Simulation summary

compound; space group; system; functional; result
Mg8Ga3Ge2; No. 65; -; r²SCAN; "ħω_p (intraband, unscreened) 2.90 eV; minimum unscreened plasma energy over polarizations 1.51 eV; lowest volume plasmon energy Ep 12.91 eV; fraction of incident sunlight absorbed by an opaque specimen 42 %; daylight transmittance of a 10 nm film 14 %; width of the energy range where the principal components of Re ε differ in sign 0.22 eV"
Cr3GaC2; No. 194; -; r²SCAN; incompressibility 150 GPa
BaNi4In6; No. 121; -; r²SCAN; "Ba 5p electron count per atom (filled states) 5.9; occupied Ba 5p band center relative to the Fermi level -13.36 eV; Ni 3d electron count per atom (filled states) 8.9; occupied Ni 3d band center relative to the Fermi level -1.63 eV; In 5s electron count per atom (filled states) 1.3; occupied In 5s band center relative to the Fermi level -5.30 eV"
SrTa2S5O; Cm; +1% uniaxial strain along [001]; r2SCAN50; calculated Eg^dir 4.470 eV